DFT results

Ca2Fe2TaN5 (P1) by DFT-r2SCAN -> volume of the unit cell 118.2 Å³, number of formula units Z 1